Computed values

MoInO4 (P-3m1) | DFT (r2SCAN) | unit-cell volume: 217.5 Å³ | number of atoms in the cell: 12
ZnSiO3 (Ibam) | DFT (PBEsol) | unit-cell volume: 283.0 Å³ | number of atoms in the cell: 20